Calculated properties

Formula & Case & Theory & Remark & Highest thermodynamically stable charge state [e] \\
\hline
ferroelectric orthorhombic hafnium oxide & (Al$_{Hf}$–La$_{Hf}$) defect complex & hybrid DFT (HSE06) & the host may rearrange around Al_Hf–La_Hf(+1); shallow levels aren't counted & 1 \\